r²SCAN run on SrIr2As2 (P3221) finished: m_e* in the ab plane = 0.75 m₀, effective mass of electrons along the crystallographic c axis = 0.29 m₀
r2SCAN+rVV10 run on BaAs2P (C2/m) finished: electron effective mass m_e* along the b direction = 0.25 m₀, effective mass of electrons at an angle of 11° to the crystallographic c axis = 0.49 m₀, electron effective mass m* along a direction tilted 11° from the reciprocal axis a* = 1.5 m₀
r²SCAN run on BaLaCuCmO5 (Cmmm) finished: effective mass of electrons along the crystallographic c axis = 3.0 m₀, m_e*[100] = 33 m₀, electron effective mass m_e* along the b direction = 34 m₀
r²SCAN run on Mg₃NP (P2₁/m) finished: electron effective mass m* along a direction tilted 20° from the reciprocal axis a* = 0.21 m₀, electron effective mass m_e* along the b direction = 0.30 m₀, effective mass of electrons at an angle of 20° to the crystallographic c axis = 0.36 m₀